First-principles data

| Compound | Space group | Functional | Result |
|---|---|---|---|
| C12H12Eu2O16 | P-1, No. 2 | r²SCAN+rVV10 | cell volume 428.8 Å³; number of atoms in the cell 42 |
| GaCl | Pnma | r²SCAN+rVV10 | cell volume (8 atoms) 189.6 Å³ |
| titanium tantalum niobium carbide TiTa2NbC4 | P4mm, No. 99 | DFT-PBEsol | cell volume (Z = 1) 85.88 Å³ |
| Co2Al2Si | C2/m | HSE12 | cell volume 123.8 Å³; number of formula units Z 2 |
| In2PBi | P3m1, No. 156 | DFT-PBEsol | cell volume (Z = 3) 374.4 Å³ |
| W4Mo3 | I4/mmm | EAM (force field) | cell volume 222.5 Å³; number of atoms in the cell 14; volume per atom 15.89 Å³ |
| inverse Heusler Fe2RhGe | - | DFT-r2SCAN | cell volume 203.2 Å³; number of atoms in the cell 16 |
| barium manganese platinum oxide Ba2MnPtO6 | P-6m2, No. 187 | r²SCAN+U | cell volume (Z = 2) 289.8 Å³ |